{"formula": "Cr5GaSe8", "sg": "C2/m", "xc": "DFT (r2SCAN)", "Js [T]": 0.58}
{"formula": "Sr2CuCl6", "sg": "P21/c", "xc": "r2SCAN+U+rVV10", "Js [T]": 0.053}
{"formula": "Br6CuMnRb", "sg": "C2", "xc": "r2SCAN+U+rVV10", "Js [T]": 0.20}
{"formula": "CoFe3Nb2", "sg": "P63/mmc", "xc": "DFT (r2SCAN)", "Js [T]": 1.27, "spin polarisation P(EF) [%]": 18}